Computed values

bixbyite In2O3 in Ia-3; DFT-PBE; static dielectric constant ε0: 12.0
orthorhombic magnesium vanadium oxide Mg3V2O8 in Cmce, +3.6% uniaxial strain along [001]; DFT-r2SCAN; lowest Γ-point phonon frequency excluding acoustic modes (imaginary reported as negative): 140.7 cm^-1; mean clamped-ion dielectric constant: 3.548; mean long-wavelength refractive index: 1.884
monolayer HfSe2 on Al(110); r2SCAN+rVV10; unrelaxed work of adhesion: 0.638 J/m^2; interface distance d: 2.58 Å; WF of the contact: 4.09 eV
LuPd(100) (Pm-3m) on calcium metaantimonate (10-12) (P-31m); r2SCAN+rVV10 (remark: this method failed a lab check: work of separation); W_sep: 5.13 J/m^2
CaAsP2 in P-1; DFT-r2SCAN; G-modulus: 30.8 GPa; Young's modulus E: 77.2 GPa; Poisson ratio: 0.25; density: 3.45 g/cm³; bulk modulus (K): 51.5 GPa; universal anisotropic index: 2.4
orthorhombic palladium sulfide PdS2 in Pbca; r2SCAN+rVV10; bulk modulus K: 51 GPa
amorphous As26S74; r2SCAN+rVV10 (remark: a learned potential made the glass); density: 2.71 g/cm³
ZrTi2Ge in Cmcm; DFT-r2SCAN; total magnetic moment per atom: 0.00 μ_B/atom